Computed values

Rb2GeTeO6 (R3) by r2SCAN => distance between the nearest germanium and oxygen atoms 1.92 Å, distance between the nearest tellurium and oxygen atoms 1.95 Å, distance between the nearest rubidium and oxygen atoms 2.65 Å
Ca7Rh2Au2 (Imm2) by r2SCAN => distance between the nearest calcium and rhodium atoms 2.87 Å, distance between the nearest calcium and gold atoms 3.01 Å
Pd4P (Pm) by r2SCAN => distance between the nearest palladium and phosphorus atoms 2.27 Å
(NH4)2C4O4 (P21/c) by r2SCAN+rVV10 => distance between the nearest hydrogen and nitrogen atoms 1.03 Å, distance between the nearest carbon and oxygen atoms 1.25 Å
CaFe5O7 (Cmcm) by r2SCAN+U => distance between the nearest iron and oxygen atoms 1.89 Å, distance between the nearest calcium and oxygen atoms 2.27 Å
Hf3Ti2In (Cmmm) by r2SCAN => distance between the nearest hafnium and titanium atoms 2.93 Å, distance between the nearest hafnium and indium atoms 3.01 Å
Tm2Cu2In (P4/mbm) by r2SCAN => shortest Cu–Cu distance 2.53 Å, distance between the nearest thulium and copper atoms 2.84 Å, distance between the nearest copper and indium atoms 2.94 Å
Sc4RhTe (Pnma) by r2SCAN => distance between the nearest scandium and rhodium atoms 2.68 Å, distance between the nearest scandium and tellurium atoms 2.98 Å
Cs4MnSb2Br12 (R-3m) by r2SCAN+U+rVV10 => distance between the nearest antimony and bromine atoms 2.65 Å, distance between the nearest manganese and bromine atoms 2.66 Å, distance between the nearest cesium and bromine atoms 3.84 Å
Cs2NaSmI6 (Fm-3m) by r2SCAN+rVV10 => distance between the nearest samarium and iodine atoms 3.04 Å, distance between the nearest sodium and iodine atoms 3.06 Å, distance between the nearest cesium and iodine atoms 4.31 Å
Li2LaTbO2Se2 (P4mm) by r2SCAN => distance between the nearest terbium and oxygen atoms 2.27 Å, distance between the nearest lanthanum and oxygen atoms 2.36 Å, distance between the nearest lithium and selenium atoms 2.53 Å
MgHf2Zr (P4/mmm) by r2SCAN => shortest Hf–Hf distance 3.14 Å, shortest Mg–Mg distance 3.14 Å, shortest Zr–Zr distance 3.14 Å